Computed values

Within r²SCAN+rVV10, potassium cerium plutonium selenide (K3CePu3Se8) [R-3m] is found to have a field gradient Vzz (K) of -1.14 ×10²¹ V/m², a field gradient's asymmetry (K) of 0.32, a quadrupole coupling size (K) of 1.66 MHz and a highest NQR line (K) of 0.845 MHz.
ScHf2In3 [P4/mmm] was studied in DFT-r2SCAN, where its field gradient Vzz (Sc) equals 1.11 ×10²¹ V/m², its field gradient's asymmetry (Sc) equals 0.00, its quadrupole coupling size (Sc) equals 5.89 MHz, its highest NQR line (Sc) equals 1.26 MHz, its field gradient Vzz (Hf) equals 15.3 ×10²¹ V/m² and its field gradient's asymmetry (Hf) equals 0.00.
Within DFT-r2SCAN, barium palladium scandium selenide (BaPdSc2Se4) [Cmcm] is found to have a field gradient Vzz (Ba) of 4.99 ×10²¹ V/m², a field gradient's asymmetry (Ba) of 0.46, a quadrupole coupling size (Ba) of 28.5 MHz, a highest NQR line (Ba) of 14.7 MHz, a field gradient Vzz (Sc) of 1.35 ×10²¹ V/m² and a field gradient's asymmetry (Sc) of 0.60.
YPdCuSn2 intermetallic [I-4m2] was studied in DFT-r2SCAN, where its field gradient Vzz (Y) equals 1.39 ×10²¹ V/m², its field gradient's asymmetry (Y) equals 0.00, its field gradient Vzz (Cu) equals 0.32 ×10²¹ V/m², its field gradient's asymmetry (Cu) equals 0.00, its quadrupole coupling size (Cu) equals 1.69 MHz and its highest NQR line (Cu) equals 0.845 MHz.
copper gallium telluride (CuGa5Te8) [P-42m] was studied in r²SCAN+rVV10, where its field gradient Vzz (Cu) equals -1.22 ×10²¹ V/m², its field gradient's asymmetry (Cu) equals 0.00, its quadrupole coupling size (Cu) equals 6.47 MHz and its highest NQR line (Cu) equals 3.24 MHz.
Within DFT-r2SCAN, NaIrTl2H6 [P-3m1] is found to have a field gradient Vzz (Na) of -3.37 ×10²¹ V/m², a field gradient's asymmetry (Na) of 0.00, a quadrupole coupling size (Na) of 8.48 MHz, a highest NQR line (Na) of 4.24 MHz, a field gradient Vzz (Tl) of 7.42 ×10²¹ V/m² and a field gradient's asymmetry (Tl) of 0.00.
Within DFT-r2SCAN, AgAu6Zn2 [C2/m] is found to have a field gradient Vzz (Ag) of 5.96 ×10²¹ V/m², a field gradient's asymmetry (Ag) of 0.96, a field gradient Vzz (Zn) of -1.72 ×10²¹ V/m², a field gradient's asymmetry (Zn) of 0.77, a quadrupole coupling size (Zn) of 5.07 MHz and a highest NQR line (Zn) of 1.39 MHz.
Within r²SCAN+U, SrCaCuF6 [C2/c] is found to have a field gradient Vzz (Sr) of 3.16 ×10²¹ V/m², a field gradient's asymmetry (Sr) of 0.63, a quadrupole coupling size (Sr) of 23.3 MHz, a highest NQR line (Sr) of 3.76 MHz, a field gradient Vzz (Ca) of 2.48 ×10²¹ V/m² and a field gradient's asymmetry (Ca) of 0.35.
Within DFT-r2SCAN, calcium zinc gallium silicide (CaZn2GaSi) [I-4m2] is found to have a field gradient Vzz (Si) of -3.36 ×10²¹ V/m² and a field gradient's asymmetry (Si) of 0.00.
NiRhGa2 intermetallic [P4/mmm] was studied in DFT-r2SCAN, where its field gradient Vzz (Ni) equals 1.37 ×10²¹ V/m², its field gradient's asymmetry (Ni) equals 0.00, its quadrupole coupling size (Ni) equals 5.37 MHz, its highest NQR line (Ni) equals 2.69 MHz, its field gradient Vzz (Rh) equals 4.39 ×10²¹ V/m² and its field gradient's asymmetry (Rh) equals 0.00.
sodium iridium fluoride (Na2IrF6) [P42/mnm] was studied in DFT-r2SCAN, where its field gradient Vzz (Na) equals 0.56 ×10²¹ V/m², its field gradient's asymmetry (Na) equals 0.80, its quadrupole coupling size (Na) equals 1.41 MHz and its highest NQR line (Na) equals 0.778 MHz.
Sc3Pd2CuAl3 intermetallic [P-62m] was studied in DFT-r2SCAN, where its field gradient Vzz (Sc) equals 1.71 ×10²¹ V/m², its field gradient's asymmetry (Sc) equals 0.27, its quadrupole coupling size (Sc) equals 9.12 MHz, its highest NQR line (Sc) equals 1.94 MHz, its field gradient Vzz (Pd) equals 15.4 ×10²¹ V/m² and its field gradient's asymmetry (Pd) equals 0.00.